r2SCAN with HSE06's shift predicts that amorphous Al67Mg24Si9 oxide (remark: a learned potential made the glass) has a calculated Tauc gap of 5.371 eV and a refractive index at 633 nm of 1.649.
r2SCAN with HSE06's shift gives amorphous Zr29Hf4.3O66.7 (remark: a learned potential made the glass) a calculated Tauc gap of 5.002 eV and a refractive index at 633 nm of 2.214.